Bi3TaO7 (space group P-1), holes
functional: HSE06 + spin-orbit coupling
peak τ-scaled power factor σS²/τ at 300 K: 15 ×10¹⁰ W/(m K² s)
peak τ-scaled power factor σS²/τ at 600 K: 24 ×10¹⁰ W/(m K² s)
peak τ-scaled power factor σS²/τ at 900 K: 26 ×10¹⁰ W/(m K² s)

Na5WO4N (space group Cmc21), electrons in the conduction band
functional: r²SCAN + spin-orbit coupling
peak τ-scaled power factor σS²/τ at 300 K: 8.2 ×10¹⁰ W/(m K² s)
peak τ-scaled power factor σS²/τ at 600 K: 12 ×10¹⁰ W/(m K² s)
peak τ-scaled power factor σS²/τ at 900 K: 12 ×10¹⁰ W/(m K² s)

HgCd4Se5 (space group R3m), holes
functional: HSE06 + spin-orbit coupling
highest power factor normalised by the relaxation time at 300 K with a Seebeck coefficient of magnitude no less than 100 microvolts per K: 2.8 ×10¹⁰ W/(m K² s)
highest power factor normalised by the relaxation time at 600 K with a Seebeck coefficient of magnitude no less than 100 microvolts per K: 9.0 ×10¹⁰ W/(m K² s)

cesium copper scandium telluride (CsCu2Sc3Te6) (space group C2/m), electrons in the conduction band
functional: HSE06 + spin-orbit coupling
peak τ-scaled power factor σS²/τ at 300 K: 12 ×10¹⁰ W/(m K² s)
peak τ-scaled power factor σS²/τ at 600 K: 31 ×10¹⁰ W/(m K² s)
peak τ-scaled power factor σS²/τ at 900 K: 45 ×10¹⁰ W/(m K² s)

strontium aluminum hydride (SrAlH5) (space group Pbcm), electrons in the conduction band
functional: r²SCAN + spin-orbit coupling
peak τ-scaled power factor σS²/τ at 300 K: 4.8 ×10¹⁰ W/(m K² s)
peak τ-scaled power factor σS²/τ at 600 K: 13 ×10¹⁰ W/(m K² s)

BaSbO(BO3) (space group Pnma), electrons in the conduction band
functional: HSE06 + spin-orbit coupling
peak τ-scaled power factor σS²/τ at 300 K: 14 ×10¹⁰ W/(m K² s)
peak τ-scaled power factor σS²/τ at 600 K: 33 ×10¹⁰ W/(m K² s)
peak τ-scaled power factor σS²/τ at 900 K: 46 ×10¹⁰ W/(m K² s)

Ba2MgS3 (space group Pnma), electrons
functional: HSE06 + spin-orbit coupling
peak τ-scaled power factor σS²/τ at 300 K: 3.0 ×10¹⁰ W/(m K² s)
peak τ-scaled power factor σS²/τ at 600 K: 8.0 ×10¹⁰ W/(m K² s)
peak τ-scaled power factor σS²/τ at 900 K: 14 ×10¹⁰ W/(m K² s)

Li3(TeO3)(OH) (space group P21/m), hole-type charge carriers
functional: HSE06 + spin-orbit coupling
peak τ-scaled power factor σS²/τ at 300 K: 8.2 ×10¹⁰ W/(m K² s)
peak τ-scaled power factor σS²/τ at 600 K: 19 ×10¹⁰ W/(m K² s)
peak τ-scaled power factor σS²/τ at 900 K: 26 ×10¹⁰ W/(m K² s)

La2AgP2O (space group C2/m), hole-type charge carriers
functional: r²SCAN + spin-orbit coupling
remark: The undoped crystal's own electrons and holes change the coefficient by 10 μV/K or more up to 10¹⁹ per cm³ at 600 K and up to 10²⁰ at 900 K, and the second set's often at heavier doping and lower temperature too. Those values hang on the gap, and on giving electrons and holes the same relaxation time. r2SCAN usually makes a gap too narrow. HSE06 gives these bands a gap of 0.57 eV
peak τ-scaled power factor σS²/τ at 300 K: 6.6 ×10¹⁰ W/(m K² s)
peak τ-scaled power factor σS²/τ at 600 K: 15 ×10¹⁰ W/(m K² s)
peak τ-scaled power factor σS²/τ at 900 K: 23 ×10¹⁰ W/(m K² s)

yttrium chloride (YCl3) (space group C2/m), electrons in the conduction band
functional: HSE06 + spin-orbit coupling
peak τ-scaled power factor σS²/τ at 300 K: 15 ×10¹⁰ W/(m K² s)
peak τ-scaled power factor σS²/τ at 600 K: 31 ×10¹⁰ W/(m K² s)
peak τ-scaled power factor σS²/τ at 900 K: 40 ×10¹⁰ W/(m K² s)

C3H8CaNO7P (space group P21), hole-type charge carriers
functional: HSE06 + spin-orbit coupling
remark: The holes are so heavy that they may hop rather than move in bands, which the calculation assumes
peak τ-scaled power factor σS²/τ at 300 K: 6.7 ×10¹⁰ W/(m K² s)
peak τ-scaled power factor σS²/τ at 600 K: 5.8 ×10¹⁰ W/(m K² s)
peak τ-scaled power factor σS²/τ at 900 K: 5.2 ×10¹⁰ W/(m K² s)

21R-SiC, hole-type charge carriers
functional: HSE06 + spin-orbit coupling
peak τ-scaled power factor σS²/τ at 300 K: 11 ×10¹⁰ W/(m K² s)

Al(OH)2Cl·2H2O (space group C2/c), electrons in the conduction band
functional: r²SCAN + spin-orbit coupling
peak τ-scaled power factor σS²/τ at 300 K: 2.9 ×10¹⁰ W/(m K² s)
peak τ-scaled power factor σS²/τ at 600 K: 8.1 ×10¹⁰ W/(m K² s)
peak τ-scaled power factor σS²/τ at 900 K: 15 ×10¹⁰ W/(m K² s)

barium magnesium platinum oxide (Ba3MgPtO6) (space group R-3c), hole-type charge carriers
functional: r²SCAN + spin-orbit coupling
remark: The holes are so heavy that they may hop rather than move in bands, which the calculation assumes
peak τ-scaled power factor σS²/τ at 300 K: 7.0 ×10¹⁰ W/(m K² s)
peak τ-scaled power factor σS²/τ at 600 K: 6.1 ×10¹⁰ W/(m K² s)
peak τ-scaled power factor σS²/τ at 900 K: 5.5 ×10¹⁰ W/(m K² s)